When tetragonal La6ZnIn (I4/mmm) is calculated with r2SCAN, the lattice parameter a is 5.476 Å, the lattice parameter c is 17.56 Å, the density ρ is 6.392 g cm⁻³, the average nearest-neighbor distance ⟨dNN⟩ is 3.403 Å and the shortest interatomic distance d_min is 3.325 Å.
We ran HSE06 on monoclinic Zn2Sn2AsP3 (C2) and found that its lattice thermal conductivity along the most conductive direction at 300 K from the Boltzmann transport equation with HSE06 is 27.81 W/mK.
When tetragonal Zr3MoRh2 (P4/mmm) is calculated with r2SCAN, the ε′(633 nm) is 1.2 and the imaginary part of the dielectric constant at a wavelength of 633 nm is 25.
When K2FeO3 (C2/c) is calculated with r2SCAN+U, the energy above hull (E_hull) is 13 meV atom⁻¹ and the density ρ is 3.30 g cm⁻³.
We ran r2SCAN on tetragonal GdMn4Al8 (I4/mmm) and found that its average QTAIM atomic volume of Gd is 17.8 Å³, its average QTAIM atomic volume of Mn is 17.5 Å³ and its average QTAIM atomic volume of Al is 14.5 Å³.
When monoclinic V2Mo5 (C2/m) is calculated with r2SCAN, the ⟨q_Bader⟩(V) is 0.70 e and the ⟨q_Bader⟩(Mo) is -0.28 e.
We ran r2SCAN+U on orthorhombic CoPd2ZrO6 (Imma) and found that its theoretical band gap is 0.00 eV.
When Rb3NaTh2S6 (C2/m) is calculated with r2SCAN+rVV10, the Vzz(Na) is 0.36 ×10²¹ V/m², the electric field gradient asymmetry η at the sodium nucleus is 0.39, the Na quadrupolar coupling magnitude is 0.913 MHz, the position of the highest-frequency peak in the sodium NQR spectrum is 0.468 MHz, the Vzz(Th) is 10.7 ×10²¹ V/m² and the electric field gradient asymmetry η at the thorium nucleus is 0.11.
We ran r2SCAN+U+rVV10 on tetragonal LiFeI4 (P-42c) and found that its hole effective mass in the ab plane is 2.9 m₀ and its hole mass parallel to the c-axis is 1.9 m₀.
When scheelite-type AgTcO4 is calculated with r2SCAN, the E_form is -1.23 eV atom⁻¹.
We ran r2SCAN + SOC on ZnSnSb2 (I-42d) (remark: The undoped crystal's own electrons and holes change the coefficient by 10 μV/K or more up to 10¹⁸ per cm³ at 300 K, up to 10¹⁹ at 600 K and up to 10²⁰ at 900 K, and the second set's often at heavier doping and lower temperature too. Those values, of which some even have their sign reversed, hang on the gap, and on giving electrons and holes the same relaxation time. r2SCAN usually makes a gap too narrow) and found that its intrinsic electron or hole concentration at 300 K is 1.9e+17 per cm³, its intrinsic electron or hole concentration at 600 K is 3e+18 per cm³ and its intrinsic electron or hole concentration at 900 K is 1.2e+19 per cm³.
We ran r2SCAN + SOC on Tl2Ca3Cl8 (C2/m) and found that its valence-band spin splitting is 0.00 meV, its linear-in-k valence-band spin-splitting parameter is 0.00 eV Å, its spin splitting of the conduction band is 0.00 meV and its conduction-band spin-splitting coefficient α is 0.00 eV Å.
We ran PET-MAD-S 1.6 (machine-learned potential) on tetragonal ScSeF (P4/nmm) and found that its C44 is 40.84 GPa, its maximum phonon frequency at Γ (simulation cell) is 349.1 cm^-1, its VRH Poisson's ratio is 0.313, its longitudinal sound speed in the polycrystalline material is 5.615 km s⁻¹, its aggregate shear-wave velocity VS is 2.932 km s⁻¹ and its Debye temperature (elastic) is 394.1 K.
We ran r2SCAN+rVV10 on melt-quenched amorphous Ti0.75Bi0.25O1.875 (remark: a learned potential made the glass; this method failed its lab check; its conductivities tend to be low) and found that its vibrational thermal conductivity at 600 K in the Allen–Feldman model is 1.12 W/mK.
We ran HSE06+BSE on C4H12F4O2S2Sn2 (P-1) (at 4.5 GPa) and found that its ground-state direct-exciton binding energy is 1.056 eV, its lowest dipole-allowed exciton energy is 4.000 eV and its refractive index at 589 nm including excitonic effects is 2.039.
When monoclinic K3Mn5Al2Ge2O18 (C2/m) is calculated with r2SCAN+rVV10, the density ρ is 4.25 g cm⁻³, the E_compound − E_competing phases is 31 meV atom⁻¹ and the E_coh is 5.19 eV atom⁻¹.